formula, symmetry, theory, result
Ag4Bi2O5, Pnna, r2SCAN+rVV10, unit-cell volume (Z = 4) 702.2 Å³; volume per atom 15.96 Å³
CaTl2Se2O8, "R-3m, No. 166", SevenNet-0 (machine-learned potential), conventional cell volume (hexagonal axes) 696.3 Å³; number of atoms in the cell 39